| Crystal | Symmetry | Method | Remark | Result |
|---|---|---|---|---|
| LaCoZn6 | P4/mmm | HSE06 hybrid DFT | not the ground state | unit-cell volume (Z = 1) 150.1 Å³ |
| Fe4Co2SnSi | P-4m2 | PET-OMat-S (machine-learned potential) | - | unit-cell volume 97.13 Å³; number of atoms in the cell 8; volume per atom 12.14 Å³ |
| Cu3S2 | P-421m | r2SCAN meta-GGA | - | unit-cell volume (10 atoms) 153.0 Å³; volume per atom 15.30 Å³ |
| Ag3Cu8AuO6 | C2/m | r²SCAN+U | - | unit-cell volume (Z = 2) 523.4 Å³; volume per atom 14.54 Å³ |
| Pb15RhS32 | C2 | HSE06 hybrid DFT | - | unit-cell volume 2284 Å³; number of formula units Z 2 |
| rocksalt lithium fluoride | - | DFT (PBEsol) | - | unit-cell volume 64.40 Å³; number of atoms in the cell 8 |
| MnVO3-I | - | r²SCAN+rVV10 | - | unit-cell volume 102.6 Å³; number of formula units Z 2 |
| I-AuBr | I41/amd | DFT-LDA | doubtful: it relaxed to a cell whose proportions differ from the given one's by over 8% | unit-cell volume (Z = 8) 390.5 Å³ |
| Cs2SnCl4I2 | I4/mmm | DFT (PBEsol) | - | unit-cell volume 628.8 Å³; number of formula units Z 2 |
| tetragonal zinc orthotitanate | - | HSE06 hybrid DFT | - | unit-cell volume 304.5 Å³; number of formula units Z 4 |
| WMo3N2 | Imm2 | PET-OMAD-S (machine-learned potential) | - | unit-cell volume 142.8 Å³; number of formula units Z 2; volume per atom 11.90 Å³ |
| Na2CaO2 | Pnma | r2SCAN meta-GGA | - | unit-cell volume (20 atoms) 304.8 Å³ |
| HgInPSe | R3m | DFT (PBEsol) | - | unit-cell volume (hexagonal axes, 12 atoms) 322.6 Å³; volume per atom 26.89 Å³ |
| cubic gallium(III) nitride | - | PET-OMat-S (machine-learned potential) | - | unit-cell volume (Z = 4) 94.06 Å³ |
| Hf2ZrTaO8 | Pmm2 | MACE-MPA-0 (machine-learned potential) | - | unit-cell volume 134.8 Å³; number of formula units Z 1; volume per atom 11.24 Å³ |
| CsVNF3 | R3m | r2SCAN meta-GGA | - | unit-cell volume (hexagonal axes, 18 atoms) 946.1 Å³; volume per atom 52.56 Å³ |